[PET-OMAD-S (machine-learned potential)] Sc₂SbAs (R3̄m): unit cell volume (hexagonal axes) = 263.9 Å³, number of formula units Z = 3